With r²SCAN, we obtain for RbAg(SO4)2 (P-1, No. 2) an energy above hull of 17 meV/atom, a cohesive energy of 4.00 eV/atom and a density of 3.60 g/cm³.